Calculated properties

HgIn₂GaS₃ (space group P-3m1, No. 164) was studied in HSE06+D3, where its conventional cell volume equals 348.6 Å³ and its number of atoms in the cell equals 14. TiSTe (space group P3m1, No. 156) was studied in PBE+D3(BJ), where its volume of the unit cell (3 atoms) equals 65.36 Å³.